Computed values

According to r²SCAN with the gap of HSE06, with independent particles, LiScWMo2O8 (space group #36) has a film's extinction coefficient k at 633 nm of 0.00 and a film's refractive index n at 633 nm of 2.75.